{"compound": "Ru6CoAg", "space_group": "Pm-3, #200", "method": "DFT-r2SCAN", "electronic DOS in a window of about ±0.2 eV centered on the Fermi energy [states/eV per atom]": 1.278, "spin polarisation of the electronic states near the Fermi level [%]": 5.80, "maximum local spin moment [Bohr magnetons]": 1.962}